Compound & Space group & Case & Theory & Remark & Result \\
\hline
BaAg2SnSe4 & I222 & - & r2SCAN+rVV10 and r2SCAN & - & mean electronic permittivity 7.19 \\
ordered Ta$_{2.5}$Nb$_{2.5}$W & C2/m, monoclinic & - & r2SCAN & - & plasma frequency 5.33 eV; rms Fermi velocity 4.22 ×10⁵ m/s; resistivity times mean free path 7.96 ×10⁻¹⁶ Ω m²; lowest plasma frequency 4.89 eV; highest plasma frequency 5.57 eV; resistivity times mean free path along best axis 7.37 ×10⁻¹⁶ Ω m² \\
Sr$_{2}$ZrTe$_{4}$(201) surface & Pbam, orthorhombic & terminated by Sr over Te, from the bulk band edges & r2SCAN+rVV10 & - & surface ionization energy 4.14 eV \\
Cu3Au8Al2 & Cmmm & - & r2SCAN & - & unscreened plasma energy of free electrons 7.21 eV; least unscreened plasma energy over polarisations 6.79 eV; plasmonic quality −ε1/ε2 at 633 nm 2.9; sunlight absorbed by an opaque piece 17 %; daylight through a 10 nm film 41 %; width of hyperbolic range 0.00 eV \\
ordered In$_{0.5}$Ga$_{0.5}$AlO$_{3}$ & C2/c, monoclinic & hole carriers & HSE06 + spin-orbit coupling & - & highest power factor over relaxation time (300 K) 7.7 ×10¹⁰ W/(m K² s); highest power factor over relaxation time (600 K) 11 ×10¹⁰ W/(m K² s); highest power factor over relaxation time (900 K) 11 ×10¹⁰ W/(m K² s) \\
Na$_{3}$VB$_{6}$O$_{13}$ & P2$_{1}$2$_{1}$2$_{1}$, orthorhombic & - & HSE06 & it relaxed far from the starting structure & calculated least direct gap 5.40 eV \\
HfSi$_{6}$C$_{7}$ & Imm2, orthorhombic & - & HSE06 & - & calculated smallest direct gap 1.642 eV \\
Sb2S3 & P21/c & - & r2SCAN+rVV10 & - & electron effective mass 0.96 m_e \\